Y3ScAg2 [P4/mmm] by r2SCAN -> cell volume V (6 atoms) 153.6 Å³, volume per atom 25.59 Å³
HfSnSe4 [P2/m] by optB88-vdW -> unit cell volume (6 atoms) 161.5 Å³, volume per atom 26.91 Å³
Tm6CoTe2 [P-62m] by r2SCAN -> unit cell volume (9 atoms) 226.4 Å³, volume per atom 25.16 Å³
MnP [P63/mmc] by r2SCAN -> volume of the unit cell (4 atoms) 56.36 Å³
AlTiN [P63/mmc] by r2SCAN -> unit cell volume 137.0 Å³, number of atoms in the cell 12
BaCu10MnSb4S13 [Fmm2] by r2SCAN -> unit cell volume (116 atoms) 2354 Å³
BaAgAuSe2 [I-4m2] by r2SCAN+rVV10 -> unit cell volume (10 atoms) 242.9 Å³
HfTe2 [P63mc] by PBEsol -> cell volume (6 atoms) 175.7 Å³
β-quartz GeO2 [P6222] by r2SCAN -> volume of the unit cell 147.8 Å³, number of formula units Z 3
C4H5N3O2 [P1] by rVV10 -> unit cell volume 129.7 Å³, number of formula units Z 1
ordered Sn0.2Si0.8C [P3m1] by SevenNet-l3i5 (machine-learned potential) -> unit cell volume (10 atoms) 116.0 Å³, volume per atom 11.60 Å³
SrPdBi2O6 [R3] by PBEsol -> unit cell volume (hexagonal axes) 442.8 Å³, number of atoms in the cell 30
normal spinel Mg2TiO4 [Fd-3m] by PBE -> unit cell volume (Z = 8) 604.4 Å³
CsNaLi3Cl5 [Pm] by PBE0 -> cell volume 249.8 Å³, number of formula units Z 1, volume per atom 24.98 Å³
SrIn5 [P6/mmm] by OFR2 -> unit cell volume 161.2 Å³, number of atoms in the cell 6, volume per atom 26.86 Å³
Pt3Cu4Zn [Pmmm] by r2SCAN -> volume of the unit cell (Z = 1) 105.5 Å³, volume per atom 13.19 Å³
Ni2Al2Se5 [P-3m1] by r2SCAN+rVV10 -> unit cell volume (Z = 1) 188.5 Å³, volume per atom 20.95 Å³
GeSiTe3 [R-3] by r2SCAN+D4 -> volume of the unit cell (hexagonal axes, Z = 6) 874.8 Å³
YInRu2O7 [Imma] by r2SCAN (remark: not the ground state) -> unit cell volume 511.5 Å³, number of formula units Z 4
UAl2 [P63/mmc] by r2SCAN -> unit cell volume (Z = 4) 234.2 Å³, volume per atom 19.52 Å³
MnCo [Pm-3m] by optB86b-vdW -> conventional cell volume (Z = 1) 22.57 Å³, volume per atom 11.28 Å³
Sr2HfZrO6 [P4/mmm] by r2SCAN -> volume of the unit cell 141.2 Å³, number of atoms in the cell 10, volume per atom 14.12 Å³
La8SeO3 [Cm] by PBEsol -> unit-cell volume (24 atoms) 639.4 Å³, volume per atom 26.64 Å³
Al3InN4 [I4/mmm] by SevenNet-l3i5 (machine-learned potential) -> unit cell volume 156.2 Å³, number of formula units Z 2